{"formula": "C7 Ge1 Hf2 Si6", "sg": "R3m, rhombohedral", "xc": "DFT (PBEsol)", "cell volume V (hexagonal axes, Z = 3) [Å³]": 605.8}
{"formula": "Zr2Sn", "sg": "P63/mmc", "xc": "PET-OMat-S (machine-learned potential)", "cell volume V [Å³]": 134.0, "number of formula units Z": 2}